Calculated properties

DFT-PBE predicts that rhombohedral RbBiTe<sub>2</sub> [R-3m, no. 166] has a volume of the unit cell (hexagonal axes) of 479.8 Å³ and a number of formula units Z of 3.
optB88-vdW gives gamma-phosphorus(V) nitride a volume of the unit cell (16 atoms) of 150.9 Å³.
HSEsol predicts that CsYHgSe3 [Cmcm] has a volume of the unit cell (Z = 4) of 734.4 Å³.
rVV10 gives monoclinic PtTa<sub>2</sub>Te<sub>5</sub>Se [Cm, no. 8] a volume of the unit cell (Z = 2) of 499.3 Å³ and a volume per atom of 27.74 Å³.
DFT-PBEsol predicts that tetragonal Zr<sub>4</sub>RuAu [P4/mmm, no. 123] has a volume of the unit cell (6 atoms) of 116.9 Å³.
TM predicts that LiMgPdSn-type CrFeCoGe has a volume of the unit cell of 180.5 Å³ and a number of atoms in the cell of 16.
HISS predicts that TaCu3 [Fm-3m] has a volume of the unit cell of 209.7 Å³ and a number of formula units Z of 4.
DFT-PBEsol predicts that Li2BrClF8 [P-4] has a volume of the unit cell of 189.3 Å³ and a number of formula units Z of 1.
DFT-PBEsol predicts that VGe2 [I4/mmm] has a volume of the unit cell of 85.62 Å³, a number of formula units Z of 2 and a volume per atom of 14.27 Å³.
DFT-r2SCAN predicts that trigonal CaCu<sub>2</sub>S<sub>2</sub> [P-3m1, no. 164] has a volume of the unit cell (5 atoms) of 85.45 Å³.
DFT-PBE predicts that orthorhombic ordered Zr<sub>0.5</sub>Hf<sub>0.5</sub>Si [Pmmm, no. 47] has a volume of the unit cell of 71.96 Å³, a number of atoms in the cell of 4 and a volume per atom of 17.99 Å³.
PET-MAD-S 1.6 (machine-learned potential) predicts that tetragonal NbVAl<sub>6</sub> [P4/mmm, no. 123] has a volume of the unit cell (8 atoms) of 120.7 Å³.